Computed values

We ran MACE-MPA-0 (machine-learned potential) on In4AlP4Sb [Cm] and found that its volume of the unit cell is 537.7 Å³, its number of formula units Z is 2 and its volume per atom is 26.88 Å³. When LaPd2GeP [P4/mmm] is calculated with DFT-r2SCAN, the conventional cell volume (10 atoms) is 185.1 Å³ and the volume per atom is 18.51 Å³. When NiPt [R-3m] is calculated with DFT-r2SCAN, the conventional cell volume (hexagonal axes, Z = 3) is 80.28 Å³ and the volume per atom is 13.38 Å³. When InN [F-43m] is calculated with DFT-PBE, the unit-cell volume (8 atoms) is 127.9 Å³. We ran DFT-PBEsol on Ti2SbS [R3m] and found that its unit-cell volume (hexagonal axes, 12 atoms) is 206.3 Å³ and its volume per atom is 17.19 Å³. We ran SCAN on Sr4Sb2O [I4mm] and found that its cell volume is 429.3 Å³, its number of formula units Z is 2 and its volume per atom is 30.67 Å³. When zinc blende CdS [F-43m] is calculated with DFT-r2SCAN, the unit-cell volume (Z = 4) is 203.1 Å³. We ran r²SCANh on Li5Zn2N3 [R-3m] and found that its unit cell volume (hexagonal axes) is 592.2 Å³, its number of atoms in the cell is 60 and its volume per atom is 9.870 Å³.